| formula | theory | valence band offset E$_{v}$(film) − E$_{v}$(substrate) [eV] | conduction band offset E$_{c}$(film) − E$_{c}$(substrate) [eV] |
|---|---|---|---|
| Pnma SnS(100) grown on F-43m LiZnP(110) | r2SCAN+rVV10 with HSE06 band edges | -0.214 | -0.837 |
| P6$_{3}$/mmc BaAgSb(11-20) grown on Pnnm RuAs$_{2}$(101) | r2SCAN+rVV10 with HSE06 band edges | 0.63 | -0.01 |
| R-3 ZnGeO3(0001) on Fd-3m Si(111) | r2SCAN+rVV10 with HSE06 band edges | -4.09 | -0.738 |
| Fm-3m HfO$_{2}$(110) grown on P2$_{1}$/c Ba$_{3}$As$_{14}$(010) | r2SCAN+rVV10 with HSE06 band edges | -2.87 | 0.80 |